DFT results

According to r2SCAN, hexagonal W2MnFe3 (space group P6_3/mmc) has a log-log slope of magnetic moment versus volume of 2.12 and a bulk modulus B of 223 GPa.
At the r2SCAN level, orthorhombic LiEuAs (space group Pnma) shows a log-log slope of magnetic moment versus volume of -0.01 and a bulk modulus B of 41.8 GPa.